[DFT-r2SCAN] Sr2Ni15Zn2 (No. 166): N(EF) = 1.00 per eV per atom
[DFT-r2SCAN] SrZnIn3 (No. 107): N(EF) = 0.24 per eV per atom
[DFT-r2SCAN] ZrNb2Al (No. 63): N(EF) = 1.02 per eV per atom
[DFT-r2SCAN] NbRhPtZn (No. 119): N(EF) = 0.35 per eV per atom
[DFT-r2SCAN] V2WMn3 (No. 123): N(EF) = 0.69 per eV per atom
[DFT-r2SCAN] CaAuSi (No. 62): N(EF) = 0.39 per eV per atom
[DFT-r2SCAN] Zr2RhPd (No. 26): N(EF) = 0.74 per eV per atom
[r²SCAN+rVV10] Hg3Te2S (No. 36): N(EF) = 0.004 per eV per atom
[DFT-r2SCAN] Rb3CdSn4 (No. 59): N(EF) = 0.30 per eV per atom
[DFT-r2SCAN] LaScNi2Ge2 (P-3m1): N(EF) = 0.40 per eV per atom
[r²SCAN+rVV10] BaSn3As3 (No. 148): N(EF) = 0.13 per eV per atom
[DFT-r2SCAN] CoPt (No. 141): N(EF) = 0.70 per eV per atom
[DFT-r2SCAN] Sr3HgIn (Cmcm): N(EF) = 0.66 per eV per atom
[r²SCAN+rVV10] Li2ScPaTe4 (P2/m): N(EF) = 0.33 per eV per atom
[DFT-r2SCAN] TaW8 (No. 139): N(EF) = 0.35 per eV per atom
[DFT-r2SCAN] HfIr2Si2 (No. 139): N(EF) = 0.29 per eV per atom
[DFT-r2SCAN] ScAg3 (No. 223): N(EF) = 0.063 per eV per atom
[DFT-r2SCAN] PtCuAl (No. 43): N(EF) = 0.20 per eV per atom
[DFT-r2SCAN] Y12Mn5C15 (No. 189): N(EF) = 0.32 per eV per atom
[DFT-r2SCAN] Ba3AgZn (No. 12): N(EF) = 0.87 per eV per atom
[DFT-r2SCAN] Hf3GeC (No. 63): N(EF) = 0.45 per eV per atom
[DFT-r2SCAN] Sr2Pd3Ge4Si (No. 115): N(EF) = 0.38 per eV per atom
[DFT-r2SCAN] ScIn2 (No. 141): N(EF) = 0.56 per eV per atom
[DFT-r2SCAN] V6NiSb (No. 200): N(EF) = 0.81 per eV per atom
[DFT-r2SCAN] Sc3Re2Si4 (No. 15): N(EF) = 0.43 per eV per atom
[DFT-r2SCAN] Ca2AgAu2 (No. 127): N(EF) = 0.32 per eV per atom
[DFT-r2SCAN] Ag3Ga8 (No. 221): N(EF) = 0.32 per eV per atom
[DFT-r2SCAN] Mg5PdPb (No. 123): N(EF) = 0.25 per eV per atom
[DFT-r2SCAN] HoCrB4 (Pbam): N(EF) = 0.038 per eV per atom
[DFT-r2SCAN] LaPdZn4 (No. 51): N(EF) = 0.53 per eV per atom
[DFT-r2SCAN] Ag2AuIn (F-43m): N(EF) = 0.26 per eV per atom
[DFT-r2SCAN] ScZr2Co (Pnma): N(EF) = 0.88 per eV per atom